First-principles data

* Cs₂AuF₄ (I4/mmm, no. 139): PBE unit-cell volume (14 atoms) 327.0 Å³
* Sc3ZnN (Pm-3m): r²SCAN unit-cell volume (Z = 1) 84.45 Å³
* Ta3Nb2Au (P4/mmm): r²SCAN unit-cell volume (6 atoms) 107.3 Å³, volume per atom 17.88 Å³
* sodium lanthanum sulfide (R-3m, no. 166): mBEEF unit-cell volume (hexagonal axes, Z = 3) 303.8 Å³, volume per atom 25.32 Å³
* Sr2Co2O5 (Ima2): PBE+D3 unit-cell volume (36 atoms) 466.6 Å³
* Ta₂VO₆ (Cm, no. 8): PBEsol unit-cell volume 406.5 Å³, number of formula units Z 4, volume per atom 11.29 Å³
* Mg3ZrAu4 (Im-3m): optB88-vdW unit-cell volume 297.2 Å³, number of formula units Z 2
* SrCaTi₄O₁₀ (P1, no. 1): HSE06 unit-cell volume 209.0 Å³, number of formula units Z 1, volume per atom 13.06 Å³
* luzonite-type InGa₃N₄: r²SCAN unit-cell volume 98.80 Å³, number of formula units Z 1, volume per atom 12.35 Å³
* beta-molybdenum monoboride: r²SCAN unit-cell volume (Z = 4) 82.64 Å³
* ruthenium aluminide (Pmmn, no. 59): PBEsol unit-cell volume 54.85 Å³, number of atoms in the cell 4
* In₃S (R-3m, no. 166): PBEsol unit-cell volume (hexagonal axes, 12 atoms) 294.2 Å³
* RaBrCl (Pnma, no. 62): r2SCAN+rVV10 unit-cell volume (12 atoms) 397.6 Å³
* BaRuIrAs₂ (I-4m2, no. 119): OFR2 unit-cell volume (10 atoms) 211.1 Å³
* MnP-type CrP (Pnma): SevenNet-0 (machine-learned potential) unit-cell volume (8 atoms) 97.51 Å³, volume per atom 12.19 Å³
* PbMgSSe (R-3m, no. 166): PET-MAD-S 1.6 (machine-learned potential) unit-cell volume (hexagonal axes) 562.2 Å³, number of atoms in the cell 24